{"formula": "tetragonal magnesium cadmium telluride Mg4CdTe5(120) surface", "sg": "No. 82", "case": "slab: large", "xc": "the study of adsorption in HSE06+D4 (starting from r²SCAN+rVV10's structures)", "HSE06-D4 adsorption energy of CO [eV]": -0.52}
{"formula": "cubic thallium uranium fluoride TlUF6(100) surface", "sg": "No. 225", "xc": "the study of adsorption in HSE06+D4 (starting from r²SCAN+rVV10's structures)", "HSE06-D4 adsorption energy of CO [eV]": -0.21}
{"formula": "orthorhombic barium palladium titanium oxide Ba4Pd2TiO8(001) surface", "sg": "No. 71", "case": "slab: large", "xc": "the study of adsorption in HSE06+D4 (starting from r²SCAN's structures)", "HSE06-D4 adsorption energy of CO [eV]": -0.58}